Computed values

With rVV10, we obtain for rhombohedral TiFeI6 (R3) (remark: another spin order may be lower) a magnetic moment per formula unit of 4.0 μB.
With HSE06+D3, we obtain for Zn2TaN3 (Cmc21) a magnetic moment per formula unit of 0.00 μB.
With GAM, we obtain for Ta4MoFe3 (I4/mmm) (remark: another spin order may be lower) a magnetic moment per formula unit of 3.32 μB.
Calculations on ZrCoP (Pnma) with PBE yield a magnetic moment per formula unit of 0.00 μB.
With WC, we obtain for tetragonal iron(II) oxide (I-4m2) a magnetic moment per formula unit of 0.00 μB.
Calculations on cubic Cs2AgReCl6 (Fm-3m) with r2SCAN yield a magnetic moment per formula unit of 0.00 μB.
With r2SCAN, we obtain for orthorhombic Rb2P2S6 (Immm) a magnetic moment per formula unit of 0.00 μB.
With PBE, we obtain for tetragonal Li2MgGa2 (I41/amd) a magnetic moment per formula unit of 0.00 μB.
Calculations on V2W2Os (I4/mmm) with PBEsol yield a magnetic moment per formula unit of 0.00 μB.
With r²SCAN+rVV10, we obtain for cubic MgBi2 (Fd-3m) a magnetic moment per formula unit of 0.00 μB.
Calculations on trigonal Zn3Ge3N4 (P-3m1) with r2SCAN yield a magnetic moment per formula unit of 0.00 μB.
Calculations on tetragonal MnFeAu4Ga2 (P4/mmm) with LDA (remark: another spin order may be lower) yield a magnetic moment per formula unit of 6.56 μB.